First-principles data

Na$_{3}$V$_{5}$Se$_{10}$ in P1, #1 by r2SCAN => magnetisation μ$_{0M}$ 0.23 T
Zr$_{5}$Bi in Cmmm, #65 by r2SCAN => magnetisation μ$_{0M}$ 0.031 T, Fermi-level spin polarization 7 %